Computed values

Within PET-OMat-S (machine-learned potential), GaRhCa2N (No. 123) is found to have a volume of the unit cell of 96.31 Å³, a number of formula units Z of 1 and a volume per atom of 19.26 Å³.
SnZrO3 (No. 12) was studied in DFT-PBE, where its volume of the unit cell (20 atoms) equals 417.8 Å³.